Computed values

formula	space group	system	method	remark	result
schafarzikite-type MgSb2O4	-	-	derived from AMSET without the carriers' screening of phonons (r²SCAN's bands fitted to HSE06's, with spin-orbit coupling), and from the phonons' Boltzmann equation (r²SCAN)	-	maximum n-type thermoelectric figure of merit at 900 K (κ_L scaled from 300 K) 0.208
cubic PbTe(100)/cubic GeTe(100) interface	-	-	r²SCAN+rVV10	-	ideal work of separation 0.43 J m⁻²; shortest distance across the interface 2.99 Å
I-42d ZnSiAs2(100) on F-43m GaP(100), fit 2	-	-	r²SCAN+rVV10	not checked against measurements	valence band offset of ZnSiAs2 with respect to GaP 0.35 eV; conduction band offset of ZnSiAs2 with respect to GaP -0.09 eV
AlInO3	R3c	-0.5% biaxial strain in the (0001) plane	r²SCAN	-	atomic volume 10 Å³/atom
ScNb2C2	R-3m	-	PBEsol	-	atomic volume 13 Å³/atom
GaZnY	Imm2	-	r²SCAN	-	spectral width of the indefinite-permittivity range 0.00 eV; interband ε_2 averaged over 800–2500 nm 19
La10Se19	P42/n	-	r²SCAN+rVV10	-	incompressibility 70 GPa
ZnRh2Ti	P4/mmm	-	r²SCAN	-	mean Bader charge on titanium atoms 1.52 e; mean Bader charge on rhodium atoms -0.91 e; mean Bader charge on zinc atoms 0.29 e
ScAlO3 perovskite	Pnma	Al 2p3/2 core level	HSE06	-	binding energy relative to the valence band maximum 70.69 eV
HgAg2GeTe4	I-4	n-type conduction	HSE06 with spin–orbit coupling	-	maximum S²σ/τ at 300 K for abs(S) ≥ 100 μV/K 0.77 ×10¹⁰ W/(m K² s); maximum S²σ/τ at 600 K for abs(S) ≥ 100 μV/K 9.3 ×10¹⁰ W/(m K² s)
Au2Ag2Sb	P4/mbm	-	r²SCAN	-	reflectance at a wavelength of 450 nm 66 %; reflectance at a wavelength of 550 nm 75 %; reflectance at a wavelength of 633 nm 75 %; reflectance at a wavelength of 650 nm 75 %
AlZnAgTi	F-43m	-	SevenNet-l3i5 (machine-learned potential)	-	softest optical mode frequency at q = 0 (negative if unstable) 111.3 cm^-1
NaTe	P-1	-	r²SCAN	doubtful: two programs disagree under PBEsol	total (electronic + ionic) dielectric constant 11
LiGdUF8	I-4	-	r²SCAN+U	-	hull distance 59 meV atom⁻¹; ρ_calc 5.92 g/cm^3
PdCo3Te8	C2/m	-	r²SCAN+rVV10	-	monolayer thickness t (top to bottom atomic plane) 2.96 Å; layer strain upon isolation from the bulk -4.7 %; repeat distance per layer in the bulk 5.45 Å; min. interlayer contact length 3.40 Å
Cs2HAuCl6	I4/mmm	-	HSE06	-	calculated minimum direct energy gap 2.931 eV